Formula & Symmetry & Theory & Result \\
\hline
tetragonal intermetallic Y$_5$NiAu$_4$ & No. 123 & r²SCAN & volume of the conventional unit cell 223.2 Å³; number of atoms in the cell 10 \\
rock-salt NaCl & Fm-3m & AM05 & volume of the conventional unit cell (Z = 4) 185.1 Å³; volume per atom 23.14 Å³ \\
hexagonal bismuth monoiodide & No. 194 & PBE+D3(BJ) & conventional cell volume (Z = 2) 182.8 Å³; volume per atom 45.69 Å³ \\
rhombohedral intermetallic SrRhInSn & No. 160 & r²SCAN & unit cell volume (hexagonal axes) 316.2 Å³; number of atoms in the cell 12 \\
hexagonal rubidium tungsten molybdenum sulfide (Rb$_2$W$_3$Mo$_3$S$_6$) & No. 174 & r2SCAN+rVV10 & volume of the conventional unit cell 306.9 Å³; number of formula units Z 1 \\
tetragonal Al$_5$P$_4$As & No. 119 & PET-OMAD-S (machine-learned potential) & unit cell volume (20 atoms) 418.5 Å³ \\
Ta2Co2Al & P4/mbm & r²SCAN & cell volume V (Z = 2) 142.3 Å³; volume per atom 14.23 Å³ \\
monoclinic 2,4,6-trichloro-1,3,5-triazine & No. 15 & r2SCAN+D4 & volume of the conventional unit cell 625.0 Å³; number of formula units Z 4; volume per atom 17.36 Å³ \\
BiSbO4 & P1 & GGA-PBEsol & unit cell volume (Z = 2) 161.4 Å³ \\
monoclinic MgAlPO & No. 3 & r2SCAN+rVV10 & cell volume V (Z = 20) 1209 Å³ \\
trigonal indium gallium aluminum arsenide (InGaAlAs$_3$) & No. 156 & GFN1-xTB (tight binding) & conventional cell volume (6 atoms) 143.1 Å³; volume per atom 23.85 Å³ \\
tetragonal In$_2$TeSe & No. 123 & SevenNet-0 (machine-learned potential) & cell volume (4 atoms) 115.2 Å³ \\
tetragonal potassium scandium tantalum oxide (KSc$_2$TaO$_6$) & No. 99 & GGA-PBE & unit cell volume 131.7 Å³; number of formula units Z 1 \\
tetragonal copper indium sulfide (Cu$_3$InS$_4$) & No. 121 & r²SCAN & cell volume V (16 atoms) 306.1 Å³ \\
orthorhombic intermetallic MnFe$_2$Ga$_3$ & No. 65 & r²SCAN & conventional cell volume (12 atoms) 184.2 Å³; volume per atom 15.35 Å³ \\
InGaAl4N6 & Pm & GGA-PBE & unit-cell volume 139.7 Å³; number of atoms in the cell 12; volume per atom 11.64 Å³ \\
monoclinic Sn$_2$GeC & No. 12 & PET-OMAD-S (machine-learned potential) & cell volume 345.1 Å³; number of atoms in the cell 16; volume per atom 21.57 Å³ \\
monoclinic lutetium carbodiimide & No. 12 & r²SCAN & conventional cell volume (22 atoms) 264.9 Å³ \\
orthorhombic intermetallic In$_7$Pb$_5$ & No. 25 & r²SCAN & unit cell volume 343.1 Å³; number of formula units Z 1 \\
Sc3Mn2IrSn3 & Amm2 & r²SCAN & conventional cell volume (Z = 2) 363.6 Å³ \\
orthorhombic titanium hafnium niobium carbide (Ti$_2$Hf$_3$Nb$_2$C$_7$) & No. 44 & MACE-MPA-0 (machine-learned potential) & cell volume V (Z = 2) 324.9 Å³ \\
monoclinic Cs$_2$Cu$_6$S$_2$TeSe & No. 8 & PET-OMAD-S (machine-learned potential) & unit cell volume 682.5 Å³; number of formula units Z 2 \\
hexagonal sodium lithium sulfide (NaLiS$_2$) & No. 194 & SevenNet-l3i5 (machine-learned potential) & unit cell volume (8 atoms) 156.2 Å³; volume per atom 19.52 Å³ \\
cubic intermetallic VRu$_2$Ga & No. 225 & r²SCAN & unit-cell volume (16 atoms) 213.8 Å³ \\
tetragonal intermetallic Mn$_2$Au$_{10}$AlIn & No. 139 & GGA-PBEsol & unit cell volume 500.8 Å³; number of formula units Z 2; volume per atom 17.89 Å³ \\
BaRaPb2F8 & P4/mmm & GGA-PBEsol & unit-cell volume 223.2 Å³; number of atoms in the cell 12; volume per atom 18.60 Å³ \\
tetragonal calcium thorium carbide (CaTh$_3$C$_2$) & No. 139 & r²SCAN & unit cell volume 294.7 Å³; number of formula units Z 2 \\
tetragonal Mg$_4$S$_2$SeTe & No. 121 & MACE-MPA-0 (machine-learned potential) & cell volume V 429.9 Å³; number of atoms in the cell 16 \\
Hf1 S6 Sn1 Ti1 & Cm & PET-OMat-S+D3(BJ) (machine-learned potential) & unit-cell volume 377.4 Å³; number of formula units Z 2 \\
trigonal In$_2$AsP & No. 156 & GGA-PBEsol & unit cell volume (4 atoms) 107.1 Å³; volume per atom 26.77 Å³ \\
trigonal LaBiO$_2$S & No. 156 & r²SCAN & cell volume V 96.10 Å³; number of formula units Z 1 \\
NiFe & P-6m2 & SevenNet-l3i5 (machine-learned potential) & cell volume V 22.45 Å³; number of formula units Z 1; volume per atom 11.22 Å³ \\